DFT results

At the PET-OMat-S (machine-learned potential) level, LaPd₂Al [Pmmn, orthorhombic] shows a unit cell volume of 170.4 Å³, a number of atoms in the cell of 8 and a volume per atom of 21.30 Å³. According to r2SCAN+rVV10, CsSn2Cl5 [I4/mcm] has a unit cell volume (Z = 4) of 961.0 Å³. At the r2SCAN+rVV10 level, Y2NiBi4 [P4/nmm] shows a volume of the unit cell (Z = 2) of 370.4 Å³. At the HSE level, Ba₂Cd₂Au₄LiZn [C222, orthorhombic] shows a conventional cell volume (Z = 2) of 503.0 Å³ and a volume per atom of 25.15 Å³. According to r²SCAN, palladium(II) sulfate [C2/c, monoclinic] has a volume of the conventional unit cell of 341.0 Å³, a number of formula units Z of 4 and a volume per atom of 14.21 Å³. At the PBEsol+D3 level, GaAlSSe₂ [Cc, monoclinic] shows a unit cell volume of 455.6 Å³ and a number of atoms in the cell of 20. According to vdW-DF-C09, PdPbF₆ [R3̄m, rhombohedral] has a unit-cell volume (hexagonal axes, Z = 3) of 317.8 Å³ and a volume per atom of 13.24 Å³. At the HSE level, HfLi [P4/nmm, tetragonal] shows a volume of the unit cell of 85.59 Å³ and a number of formula units Z of 2. At the HSE level, MgSn₂PbTe₄ [P2/m, monoclinic] shows a unit cell volume (8 atoms) of 251.4 Å³. At the MACE-MPA-0 (machine-learned potential) level, AuGaTe₂ [I4̄2d, tetragonal] shows a volume of the unit cell of 498.6 Å³ and a number of atoms in the cell of 16. According to r²SCAN, YZr3N [Pm-3m] has a unit-cell volume of 100.1 Å³ and a number of formula units Z of 1. At the PET-OMAD-S (machine-learned potential) level, CuInSn [F4̄3m, cubic] shows a volume of the unit cell of 251.8 Å³ and a number of atoms in the cell of 12. At the PET-OMAD-S (machine-learned potential) level, Nb₃Al₅ [Pmmm, orthorhombic] shows a unit-cell volume of 128.4 Å³ and a number of formula units Z of 1. According to r²SCAN, MgMo₂O₄ [I4̄m2, tetragonal] has a cell volume V of 298.8 Å³ and a number of formula units Z of 4. According to GGA-PBEsol, HgPb₃S₂Se₂ [Pmm2, orthorhombic] has a conventional cell volume (8 atoms) of 205.1 Å³. At the LAK level, cubic perovskite rubidium magnesium trifluoride shows a unit cell volume (Z = 1) of 66.36 Å³. According to rev-vdW-DF2, MgPb₂I₆ [C2/m, monoclinic] has a unit cell volume (18 atoms) of 721.0 Å³. According to GGA-PBEsol, Ga2SeSTe [Cc] has a volume of the conventional unit cell (20 atoms) of 531.8 Å³ and a volume per atom of 26.59 Å³. At the r²SCAN level, barium monosilicide [Cmcm, orthorhombic] shows a unit-cell volume (Z = 4) of 252.9 Å³. According to r²SCAN, Ra2Sc2O5 [Pbam] has a conventional cell volume (Z = 2) of 296.1 Å³. According to PET-OMat-S (machine-learned potential), Hf₂FeZn [P4/mmm, tetragonal] has a unit cell volume of 67.48 Å³ and a number of formula units Z of 1. At the BEEF-vdW level, Pt5In [Cmmm] shows a unit cell volume (12 atoms) of 199.4 Å³. At the r²SCAN level, Li₂Sn₃(P₂O₇)₂ [P1̄, triclinic] shows a volume of the unit cell (23 atoms) of 322.9 Å³. According to GGA-PBEsol, Ho₃Y [P6₃/mmc, hexagonal] has a unit-cell volume (Z = 2) of 240.6 Å³.